DFT results

compound; symmetry; method; remark; result
amorphous HfO₂ with a crystalline NbZrN₂ metal gate, interfacial oxygen 7 nm⁻²; -; r²SCAN with HSE06 band edges; "a learned potential made the glass; doubtful"; hole barrier 3.194 eV
Mg₂Rh; I4/mmm, no. 139; r2SCAN; -; "thermal expansion at 300 K (a) 14.2 ppm/K; thermal expansion at 300 K (b) 14.2 ppm/K; thermal expansion at 300 K (c) 5.3 ppm/K"